When triclinic C12H8O3S (space group P-1) is calculated with r²SCAN+rVV10, the hole mass m_h at 9 degrees from [10−1] is 5.0 m_0, the hole effective mass at 9° from the normal to the ac plane is 11 m_0 and the hole mass m_h at 10 degrees from [101] is 15 m_0. When triclinic TlMoHCl6 (space group P1) is calculated with r²SCAN+U+rVV10, the hole effective mass along [001] is 1.6 m_0, the hole mass m_h at 17 degrees from [110] is 9.2 m_0 and the hole mass m_h at 5 degrees from [1−10] is 24 m_0. We ran DFT (r2SCAN) on tetragonal NaBiWO4(SeO4) (space group I-4) and found that its m_h (∥ ab) is 1.6 m_0 and its hole effective mass along [001] is 3.2 m_0. We ran r²SCAN+rVV10 on rhombohedral DyH2I (space group R-3m) and found that its m_h (∥ ab) is 0.30 m_0 and its hole effective mass along [001] is 5.4 m_0. We ran DFT (r2SCAN) on monoclinic Na2ZnSi2S6 (space group Cc) and found that its effective hole mass along a direction tilted 14° from the normal to the a–b plane is 2.1 m_0, its m_h* (∥ b) is 2.6 m_0 and its hole band mass in a direction inclined at 14° to [100] is 4.1 m_0. When tetragonal Ba8H2As4O (space group I4/mmm) is calculated with r²SCAN+rVV10, the m_h (∥ ab) is 0.38 m_0 and the hole effective mass along [001] is 3.1 m_0. We ran r²SCAN+rVV10 on triclinic C10H6BrNO2 (space group P-1) and found that its hole mass m_h at 8 degrees from [1−1−1] is 2.4 m_0, its hole band mass in a direction inclined at 16° to [100] is 4.5 m_0 and its hole mass m_h at 10 degrees from [01−1] is 17 m_0. We ran r²SCAN+rVV10 on C14H12Br2O2 (space group P-1) and found that its hole eff. mass (7° from c) is 3.1 m_0, its hole band mass in a direction inclined at 6° to [100] is 4.0 m_0 and its hole effective mass at 7° from the normal to the ac plane is 19 m_0.